| compound | space group | method | result |
|---|---|---|---|
| TiCo2CuAl2 | Amm2 | PET-OMat-S (machine-learned potential) | cell volume 152.1 Å³; number of formula units Z 2; volume per atom 12.67 Å³ |
| K2CaCdSb2 | P-4m2 | SCAN+rVV10 | conventional cell volume (Z = 1) 203.8 Å³; volume per atom 33.97 Å³ |
| HfZrN | P3m1 | r²SCAN | cell volume (3 atoms) 47.85 Å³ |
| Cu2GaTeS2 | Cc | r²SCAN | conventional cell volume 496.1 Å³; number of atoms in the cell 24 |
| Cs3K2CeF9 | P-3m1 | r²SCAN | cell volume V (15 atoms) 344.7 Å³ |
| HfAlB4 | Pmmm | LDA | unit cell volume (6 atoms) 53.13 Å³ |
| AuIn3 | P4/mmm | r²SCAN | unit cell volume 94.53 Å³; number of formula units Z 1 |
| Ba2CrF6 | Pmmm | r²SCAN+U | unit cell volume 196.6 Å³; number of atoms in the cell 9; volume per atom 21.84 Å³ |
| Ag3AuS6 | P1 | PBEsol | unit cell volume 199.2 Å³; number of formula units Z 1 |
| cubic ZrO2 | Fm-3m | r²SCAN+SOC | volume of the conventional unit cell 131.9 Å³; number of atoms in the cell 12 |
| Ca3Mo2O7 | Cc | r²SCAN+U | cell volume 610.1 Å³; number of formula units Z 4 |
| MnCu3Zn6 | P21/m | r²SCAN | volume of the unit cell (Z = 2) 261.4 Å³ |
| Sc2ZrZn | P4/mmm | r²SCAN | cell volume 84.79 Å³; number of formula units Z 1 |
| LiUCl6 | C2 | r²SCAN+rVV10 | unit-cell volume (16 atoms) 417.1 Å³ |
| SrPb2Se3 | P-3m1 | AM05 | cell volume (Z = 1) 178.1 Å³ |
| Cd2SeTe | Cm | HSE06 | unit cell volume (16 atoms) 513.3 Å³ |